Calculated properties

| crystal | symmetry | theory | result |
|---|---|---|---|
| K3MnBr5 | I4/mcm | r2SCAN+U+rVV10 | Néel temperature 2.7 K; mean-field critical temperature 3.7 K; Weiss temperature θ_W -3.7 K; spin wave (SW) bandwidth W_SW 0.38 meV; maximum magnon velocity 0.25 km s⁻¹; lowest magnon propagation speed 0.21 km s⁻¹ |
| Na4Fe2(PO4)3 | R-3c | r2SCAN+U | Néel temperature 46 K; mean-field critical temperature 199 K; Weiss temperature θ_W 132 K; spin wave (SW) bandwidth W_SW 42 meV; maximum magnon velocity 2.1 km s⁻¹ |
| Ba4CrLaO15Ti4 | No. 65 | r2SCAN meta-GGA | Néel temperature 85 K; mean-field critical temperature 296 K; Weiss temperature θ_W -294 K; spin wave (SW) bandwidth W_SW 53 meV; maximum magnon velocity 30 km s⁻¹ |
| AtKMgNiO6 | No. 149 | r2SCAN+U | Néel temperature 0.24 K; mean-field critical temperature 1.4 K; Weiss temperature θ_W -4.2 K; spin wave (SW) bandwidth W_SW 0.64 meV; maximum magnon velocity 0.44 km s⁻¹ |
| CuVO(SeO3)2 | P21/c | r2SCAN+rVV10 | Néel temperature 38 K; mean-field critical temperature 104 K; Weiss temperature θ_W -110 K; spin wave (SW) bandwidth W_SW 64 meV; maximum magnon velocity 19 km s⁻¹; lowest magnon propagation speed 5.0 km s⁻¹ |
| Cu2NbO8Sr2Y | No. 123 | r2SCAN meta-GGA | Néel temperature 271 K; mean-field critical temperature 431 K; Weiss temperature θ_W -305 K; spin wave (SW) bandwidth W_SW 453 meV; maximum magnon velocity 160 km s⁻¹; lowest magnon propagation speed 13 km s⁻¹ |
| La3YFe4O12 | Pm | r2SCAN meta-GGA | Néel temperature 641 K; mean-field critical temperature 876 K; Weiss temperature θ_W -810 K; spin wave (SW) bandwidth W_SW 101 meV; maximum magnon velocity 36 km s⁻¹ |
| Co2Hf2Si | No. 65 | r2SCAN meta-GGA | Néel temperature 401 K; mean-field critical temperature 552 K; Weiss temperature θ_W 199 K |
| CuMgO2 | No. 67 | r2SCAN meta-GGA | Néel temperature 289 K; mean-field critical temperature 435 K; Weiss temperature θ_W -202 K; spin wave (SW) bandwidth W_SW 404 meV; maximum magnon velocity 170 km s⁻¹; lowest magnon propagation speed 47 km s⁻¹ |
| Zn2NiSbO6 | P21/m | r2SCAN+U | Néel temperature 20 K; mean-field critical temperature 64 K; Weiss temperature θ_W 55 K; spin wave (SW) bandwidth W_SW 67 meV; maximum magnon velocity 4.4 km s⁻¹; lowest magnon propagation speed 0.24 km s⁻¹ |
| In3Na4O8Pd | No. 12 | r2SCAN meta-GGA | Néel temperature 16 K; mean-field critical temperature 31 K; Weiss temperature θ_W -38 K; spin wave (SW) bandwidth W_SW 18 meV; maximum magnon velocity 15 km s⁻¹; lowest magnon propagation speed 0.83 km s⁻¹ |
| ZnCr2O6 | C2/m | r2SCAN+U | Néel temperature 71 K; mean-field critical temperature 114 K; Weiss temperature θ_W 74 K; spin wave (SW) bandwidth W_SW 88 meV; maximum magnon velocity 10 km s⁻¹; lowest magnon propagation speed 2.8 km s⁻¹ |
| Ba2MnSe2Te | No. 62 | r2SCAN meta-GGA | Néel temperature 21 K; mean-field critical temperature 136 K; Weiss temperature θ_W -173 K; spin wave (SW) bandwidth W_SW 15 meV |
| C12H40As2Mn3N8S8 | P-1 | r2SCAN+rVV10 | Néel temperature 18 K; mean-field critical temperature 63 K; Weiss temperature θ_W -72 K; spin wave (SW) bandwidth W_SW 7.0 meV; maximum magnon velocity 4.3 km s⁻¹ |
| BaCoF5 | No. 12 | r2SCAN+U | Néel temperature 28 K; mean-field critical temperature 217 K; Weiss temperature θ_W -217 K; spin wave (SW) bandwidth W_SW 28 meV; maximum magnon velocity 17 km s⁻¹ |
| MnRbScTe3 | No. 63 | r2SCAN meta-GGA | Néel temperature 135 K; mean-field critical temperature 262 K; Weiss temperature θ_W -320 K; spin wave (SW) bandwidth W_SW 32 meV; maximum magnon velocity 21 km s⁻¹ |